Calculated properties

formula  symmetry  functional  result
Pt2Y3Zn3  P-62m, hexagonal  r²SCAN  density of states at the Fermi level 0.61 per eV per atom
CsInPuSe3  P2_1/m, monoclinic  r²SCAN+rVV10  μ_Pu 4.64 μ_B